Q: What does optB88-vdW give for CaTaGe (P4/nmm, tetragonal)?
A: The density of states within about 0.2 eV of the Fermi level is 0.524 states/eV per atom.

Q: What does r2SCAN give for BiSc4N3 (P63/mmc, hexagonal)?
A: The resistivity times mean free path along worst axis is 35.7 ×10⁻¹⁶ Ω m².

Q: What does HSE06 + SOC give for Zn2Sn2SbAs3 (C2)?
A: The undoped conductivity over relaxation time (third, 300 K) is 6.2e-05 ×10¹⁸ per Ω m s, the undoped conductivity over relaxation time (third, 600 K) is 0.018 ×10¹⁸ per Ω m s and the undoped conductivity over relaxation time (third, 900 K) is 0.15 ×10¹⁸ per Ω m s.

Task: estimate the PBEsol result for BaSrSnS4 (Ama2, orthorhombic).
Answer: volume 27.7 Å³ per atom

Task: estimate the r2SCAN result for CuReF6 (Cc).
Answer: magnetisation 0.23 T

Q: What does LDA give for PF3 (phosphorus trifluoride) (Ama2, orthorhombic) (at 1 GPa)?
A: The lowest optical phonon at the zone centre (negative if imaginary) is 57.47 cm⁻¹.

Task: estimate the r2SCAN+rVV10, against HSE06's band edges result for H(i) in GaAlTe2 (R3m, rhombohedral).
Answer: defect's donor level, below the conduction-band bottom 1.15 eV, defect's acceptor level, above the valence-band top 0.21 eV, defect's deepest level, from the nearer band edge 0.21 eV and formation energy of interstitial H⁺ at the valence-band top 1.12 eV

Task: estimate the r2SCAN+rVV10 result for Ca2(O2)Br3 (C2/m, monoclinic).
Answer: magnetic moment 0.00 μB per atom

Q: What does r2SCAN+rVV10 give for amorphous Ge27As22Se51 (at.%) (remark: a learned potential made the glass)?
A: The electronic dielectric constant is 8.63 and the static dielectric constant is 12.6.

Task: estimate the r2SCAN+rVV10 result for Sn2OF2 (C2/m, monoclinic).
Answer: elastic constant (C46) 2.0 GPa

Task: estimate the r2SCAN result for a dilute Cu dopant in Co8RhS8 (Fm-3m, cubic) (remark: it replaces Co).
Answer: heat of solution at saturation 0.48 eV and change of volume 3.9 Å³ per solute atom

Q: What does r2SCAN with HSE06 band edges give for F(S) in rock-salt magnesium sulfide (in the growth that favours it most)?
A: The formation energy with Fermi level at valence band top (charge +1) is -1.61 eV.